| Crystal | Space group | Theory | Result |
|---|---|---|---|
| Ni5Ag3 | Cmmm | HISS | magnetic moment per formula unit 4.88 μB |
| Zn₂Ba₂Sb₃ | I4/mmm, no. 139 | r²SCAN+rVV10 | magnetic moment 0.00 μB per formula unit |
| NbSb | P6₃/mmc, no. 194 | DFT-r2SCAN | magnetic moment 0.00 μB/formula unit |
| Nb4ZnSi7 | C2 | DFT-r2SCAN | magnetic moment 0.00 μB/formula unit |